Calculated properties

Task: estimate the LDA result for Nb2CrMn3Ir6 (space group C2/m) (remark: doubtful; another spin order may be lower).
Answer: total spin moment 3.79 μB per formula unit